Calculated properties

Cu2P2Cl (P21/c) by r2SCAN+rVV10 => total spin moment per formula unit 0.00 μB
Rh3AgIn4 (P4/mmm) by r²SCAN => total spin moment per formula unit 0.00 μB
Ni5ZnO8 (F-43m) by PBE+U (remark: another spin order may be lower) => total spin moment per formula unit 2.00 μB
LiCl (P63mc) by r²SCAN => total spin moment per formula unit 0.00 μB
Sc2Zr8O19 (P-4m2) by r²SCAN => total spin moment per formula unit 0.00 μB
HgFe2O4 (Fd-3m) by r2SCAN+U => total spin moment per formula unit 0.00 μB
AgSbS2 (C2/c) by r2SCAN+rVV10 => total spin moment per formula unit 0.00 μB
Cs15NaAu16 (Fm-3m) by r²SCAN => total spin moment per formula unit 0.00 μB
Mn3Ni (P4/nmm) by r²SCAN => total spin moment per formula unit 0.00 μB
orthorhombic SrSnO3 (Pnma) by GGA-PBEsol => total spin moment per formula unit 0.00 μB
K2LiBAs2 (Immm) by r2SCAN+rVV10 => total spin moment per formula unit 0.00 μB
HfCo5B2 (Immm) by r²SCAN => total spin moment per formula unit 5.93 μB
clinopyroxene ZnSiO3 (C2/c) by r2SCAN+rVV10 => total spin moment per formula unit 0.00 μB
Mn2Cd2Sn (P-4) by GGA-PBE (remark: another spin order may be lower) => total spin moment per formula unit 5.37 μB
VPt2Te6 (P-3m1) by LDA (remark: another spin order may be lower) => total spin moment per formula unit 1.66 μB
EuFCl (P4/nmm) by mBEEF => total spin moment per formula unit 7.00 μB